Simulation summary

1. monoclinic Mg$_{2}$MnCdS$_{2}$Te$_{2}$ in Cm: DFT-PBEsol unit-cell volume 869.2 Å³, number of formula units Z 4
2. L12 Ni$_{3}$Si: DFT-r2SCAN volume of the unit cell 41.60 Å³, number of atoms in the cell 4, volume per atom 10.40 Å³
3. tetragonal barium copper tin selenide BaCuSnSe$_{4}$ in I4mm: SevenNet-l3i5 (machine-learned potential) cell volume 389.7 Å³, number of atoms in the cell 14
4. B6Al2P7As in P3m1: DFT-r2SCAN volume of the unit cell (Z = 1) 220.9 Å³
5. cubic intermetallic BaPdCdCu in F$\bar{4}$3m: DFT-PBEsol volume of the unit cell 356.1 Å³, number of atoms in the cell 16, volume per atom 22.26 Å³
6. hexagonal Mg(OH)Br in P6$_{3}$mc: DFT-PBE conventional cell volume 118.2 Å³, number of formula units Z 2
7. hexagonal intermetallic MgZnSn in P6$_{3}$/mmc: DFT-HSE06 unit cell volume (6 atoms) 125.4 Å³
8. PdTiGe in P4/nmm: DFT-PBE volume of the conventional unit cell 97.51 Å³, number of formula units Z 2, volume per atom 16.25 Å³
9. triclinic thulium beryllium oxide Tm$_{2}$Be$_{2}$O$_{5}$ in P$\bar{1}$: DFT-r2SCAN unit-cell volume (18 atoms) 214.9 Å³, volume per atom 11.94 Å³
10. CaAl2S4 in P-42m: MS2 conventional cell volume 174.6 Å³, number of atoms in the cell 7
11. cubic indium gallium arsenide InGa$_{7}$As$_{8}$ in F$\bar{4}$3m: DFT-HSE06 conventional cell volume 1512 Å³, number of formula units Z 4
12. TaCu2Al in Fm-3m: DFT-r2SCAN conventional cell volume 221.9 Å³, number of formula units Z 4
13. NaCaTiBiO₆ in F4̄3m, no. 216: rMS-RPBEl cell volume V (Z = 4) 525.4 Å³, volume per atom 13.13 Å³
14. tetragonal barium vanadium nickel antimonide BaVNiSb$_{2}$ in I$\bar{4}$m2: SevenNet-0 (machine-learned potential) unit cell volume 257.6 Å³, number of formula units Z 2, volume per atom 25.76 Å³
15. tetragonal rubidium potassium molybdenum selenide Rb$_{5}$KMo$_{2}$Se$_{8}$ in P$\bar{4}$2m: MACE-MPA-0 (machine-learned potential) unit-cell volume 578.5 Å³, number of formula units Z 1, volume per atom 36.15 Å³
16. Ag2Au2SeS in Pm: PET-OMat-S+D3(BJ) (machine-learned potential) (remark: doubtful: it relaxed to a cell whose proportions differ from the given one's by over 8%) unit cell volume 135.3 Å³, number of formula units Z 1
17. D019 Fe$_{3}$Sn: DFT-r2SCAN cell volume V (8 atoms) 113.4 Å³, volume per atom 14.18 Å³
18. PdAuAgSn in I-4m2: DFT (LDA) unit cell volume (8 atoms) 134.8 Å³
19. monoclinic calcium vanadium oxide CaV$_{2}$O$_{6}$ in C2/m: DFT-PBEsol (remark: doubtful: two programs disagree under PBEsol) unit cell volume (Z = 2) 268.4 Å³
20. InGaAl₂P₄ (indium gallium aluminum phosphide) in Cm, No. 8: GFN1-xTB (tight binding) unit-cell volume 363.0 Å³, number of formula units Z 2
21. monoclinic La$_{4}$Te$_{2}$Se$_{2}$H$_{3}$F in Cm: DFT-r2SCAN cell volume V (Z = 2) 525.3 Å³
22. In2AlGa5O12 in P1: MACE-MPA-0+D3(BJ) (machine-learned potential) cell volume V 228.3 Å³, number of formula units Z 1
23. monoclinic zinc tin oxide ZnSnO$_{3}$ in C2/m: rigid-ion Morse (force field) unit cell volume (Z = 4) 242.5 Å³, volume per atom 12.12 Å³
24. monoclinic potassium sodium gold oxide KNaAu$_{2}$O$_{4}$ in P2/m: r²SCAN+rVV10 unit cell volume 116.7 Å³, number of formula units Z 1, volume per atom 14.59 Å³
25. NaLiS2 in P3m1: DFT-PBEsol volume of the conventional unit cell 151.8 Å³, number of formula units Z 2
26. Nd3Ni13B2 in P6/mmm: DFT-PBEsol unit cell volume (Z = 1) 229.9 Å³
27. hexagonal ordered BaZnGe$_{0.5}$Sn$_{0.5}$ in P$\bar{6}$m2: DFT-r2SCAN conventional cell volume 178.5 Å³, number of atoms in the cell 6
28. CsPt4SiTe2 in P4/mmm: DFT-r2SCAN cell volume V 188.2 Å³, number of formula units Z 1
29. monoclinic cesium gold aluminum fluoride CsAuAlF$_{6}$ in C2: DFT-r2SCAN conventional cell volume (18 atoms) 340.8 Å³, volume per atom 18.93 Å³
30. monoclinic intermetallic Ru$_{7}$Al$_{3}$ in C2/m: PET-OMAD-S (machine-learned potential) cell volume V 268.3 Å³, number of atoms in the cell 20, volume per atom 13.42 Å³
31. cubic perovskite RbTaO$_{3}$: DFT-HSE06 cell volume V (Z = 1) 65.25 Å³
32. trigonal ordered Cd$_{0.5}$Hg$_{0.5}$Se in P3m1: MACE-MPA-0 (machine-learned potential) cell volume 122.8 Å³, number of atoms in the cell 4, volume per atom 30.69 Å³